First-principles data

GGA-PBEsol gives Co4PtAl5 in P4/mmm a unit cell volume (10 atoms) of 118.7 Å³.

PET-OMat-S+D3(BJ) (machine-learned potential) gives half-Heusler HfPtGe in F-43m a unit cell volume of 229.4 Å³ and a number of atoms in the cell of 12.

r²SCAN+rVV10 predicts that Bi7Te in #166 has a unit cell volume (hexagonal axes, Z = 12) of 3368 Å³ and a volume per atom of 35.08 Å³.

HSEsol gives Ba12Zn11PdZr2S28 in Cm a unit cell volume (Z = 2) of 2602 Å³.